Simulation summary

B₆N₃AsP₂ in P31m, No. 157
functional: rev-vdW-DF2
unit-cell volume: 110.1 Å³
number of atoms in the cell: 12
volume per atom: 9.172 Å³

HfNbN₂ in C2/m, No. 12
functional: MACE-MPA-0 (machine-learned potential)
unit cell volume (16 atoms): 179.5 Å³

Ba₂GeMoO₆ in Fm-3m, No. 225
functional: r2SCAN+U
cell volume V: 512.4 Å³
number of atoms in the cell: 40

Sc₂GeTe₄ in C2/m, No. 12
functional: DFT (r2SCAN)
unit-cell volume (Z = 2): 419.6 Å³
volume per atom: 29.97 Å³

W₂CoPt in Pmm2, No. 25
functional: r2SCAN+rVV10
cell volume: 56.16 Å³
number of atoms in the cell: 4
volume per atom: 14.04 Å³

Th₂Cr₂C₃ in C2/m, No. 12
functional: DFT (r2SCAN)
unit-cell volume: 207.5 Å³
number of atoms in the cell: 14

HgV2O6 in Amm2
functional: OFR2
conventional cell volume (18 atoms): 319.0 Å³

HfGa₂ in I4₁/amd, No. 141
functional: DFT (r2SCAN)
cell volume (Z = 8): 412.3 Å³

NaTh₃Bi₂Sb₂ in R-3m, No. 166
functional: r2SCAN+rVV10
unit cell volume (hexagonal axes, 24 atoms): 807.4 Å³
volume per atom: 33.64 Å³

ThCoSn in P-62m
functional: DFT (r2SCAN)
volume of the conventional unit cell: 189.0 Å³
number of formula units Z: 3
volume per atom: 21.00 Å³

Cd₂Mg₃ZnS₂Se₄ in P1, No. 1
functional: DFT-PBEsol
volume of the conventional unit cell: 298.8 Å³
number of atoms in the cell: 12

Ag₃Mg₂BiO₆ in C2/m, No. 12
functional: DFT-PBEsol
unit cell volume: 323.3 Å³
number of formula units Z: 2
volume per atom: 13.47 Å³

SrGaGeH in P3m1
functional: DFT (LDA)
volume of the unit cell (4 atoms): 72.21 Å³

K₂SrNi(NO₂)₆ in Fm-3, No. 202
functional: r2SCAN+U
unit cell volume (Z = 4): 1151 Å³

Fe₂AgGe in P-3, No. 147
functional: DFT (r2SCAN)
cell volume V: 1027 Å³
number of atoms in the cell: 72

ScAlN2 in P4/mmm
functional: r2SCAN+D3(BJ)
conventional cell volume (4 atoms): 39.58 Å³

Cs₄CdBiP in R3m, No. 160
functional: DFT-PBE
volume of the unit cell (hexagonal axes, 21 atoms): 1121 Å³
volume per atom: 53.38 Å³

Fe₃N₂ in R-3c, No. 167
functional: DFT (r2SCAN)
cell volume (hexagonal axes, Z = 6): 254.8 Å³

Zr₂Nb₂WC₅ in R-3m, No. 166
functional: PET-OMat-S (machine-learned potential)
conventional cell volume (hexagonal axes, Z = 3): 354.8 Å³
volume per atom: 11.83 Å³

Mg5Se4Te in R3m
functional: BEEF-vdW
cell volume (hexagonal axes): 857.7 Å³
number of formula units Z: 3
volume per atom: 28.59 Å³

MgZn3O4 in Pm
functional: rigid-ion Morse (force field)
unit cell volume: 93.89 Å³
number of formula units Z: 1
volume per atom: 11.74 Å³

K₄Na₂AsBi in P-6m2, No. 187
functional: r2SCAN0
cell volume: 284.4 Å³
number of formula units Z: 1
volume per atom: 35.55 Å³

BaZn₃In in I4mm, No. 107
functional: DFT (LDA)
unit cell volume (Z = 2): 217.2 Å³

TeSeO₄ in Cc, No. 9
functional: r2SCAN+rVV10
unit cell volume (Z = 4): 363.8 Å³